A15 Nb3Au(110) deposited on rhombohedral ZnPtF6(01-12)
functional: r2SCAN+rVV10
shortest distance across: 2.05 Å
interface dipole: -2.69 eV

hexagonal Hf5Ge3(10-10) deposited on double perovskite Ca3WO6(010)
functional: r2SCAN+rVV10
shortest distance across: 1.91 Å
interface dipole: 0.80 eV

face-centered cubic Au(111) deposited on orthorhombic SnWO4(100), lattice match 2
functional: r2SCAN+rVV10
shortest distance across: 2.45 Å
interface dipole: 0.494 eV

face-centered cubic Rh(100) deposited on cubic BaO(100)
functional: r2SCAN+rVV10
shortest distance across: 2.22 Å
interface dipole: 3.53 eV